* ErPt2/Ge(100) stack: r2SCAN with HSE06 band edges (remark: this method failed its lab check; 4f levels left out) electron Schottky barrier 0.46 eV, hole Schottky barrier 0.19 eV
* goslarite (ZnSO4·7H2O): SCAN B0 28 GPa
* AsS2Sb3Se4 [Cm]: MACE-MPA-0+D3(BJ) (machine-learned potential) minimum optical phonon frequency ω_min at the Γ point (imaginary modes negative) 41.18 1/cm
* Li2O6TeW [P2_1/c]: r²SCAN ω_max 961 1/cm, highest LO phonon frequency at Γ 961 1/cm, mean vibrational frequency 378 1/cm, TD derived from the average phonon frequency 725 K, maximum phonon gap 54 1/cm, E_ZPE 70.3 meV/atom